DFT results

[r²SCAN] amorphous Hf49Al24Si15Sc12 oxynitride with 28% N (remark: a learned potential made the glass): static relative permittivity = 15.141
[r²SCAN] glassy Si25.9Ca10.9B5O34.4N23.9 (remark: a learned potential made the glass): static relative permittivity = 8.435
[r²SCAN] amorphous Hf49Al29Zr22 oxynitride with 13% N (remark: a learned potential made the glass): static relative permittivity = 20.610
[r²SCAN] glassy S-Ge-Sb-Sn (20 at.% Ge, 20 at.% Sb and 13 at.% Sn, balance S) (remark: a learned potential made the glass): static relative permittivity = 26.269
[r²SCAN] glassy IGTO (In:Ga:Sn = 76:12:12) (remark: a learned potential made the glass): static relative permittivity = 16.369
[r²SCAN] glassy silicon aluminum lanthanum oxide (Si0.4Al0.36La0.24O1.7) (remark: a learned potential made the glass): static relative permittivity = 11.006
[r²SCAN] amorphous Hf72Si28 oxynitride with 11% N (remark: a learned potential made the glass): static relative permittivity = 13.852
[r²SCAN] glassy Si-O (7 at.% O, balance Si, mass density 2.329 g cm⁻³) (remark: a learned potential made the glass): static relative permittivity = 15.380
[r²SCAN] glassy SiN0.316 (mass density 2.386 g cm⁻³) (remark: a learned potential made the glass): static relative permittivity = 13.042
[r²SCAN] glassy Hf30.5Al5.4O54.5N9.6 (remark: a learned potential made the glass): static relative permittivity = 19.743
[r²SCAN] glassy (Ti0.39Hf0.31Si0.3)O2 (remark: a learned potential made the glass): static relative permittivity = 13.8
[r²SCAN] glassy Si36.8B3.2O23.4N36.6 (remark: a learned potential made the glass): static relative permittivity = 6.971
[r²SCAN] glassy Se-Ge-As-Te (31 at.% Ge, 19 at.% As and 18 at.% Te, balance Se) (remark: a learned potential made the glass): static relative permittivity = 16.3
[r2SCAN+rVV10] glassy SiTe2Se (remark: a learned potential made the glass): static relative permittivity = 12.5
[r²SCAN] glassy zinc tin tungsten oxide (Zn0.52Sn0.37W0.11O1.59) (remark: a learned potential made the glass): static relative permittivity = 16.049
[r²SCAN] glassy Si23.7La15.2O42.8N18.3 (remark: a learned potential made the glass): static relative permittivity = 13.836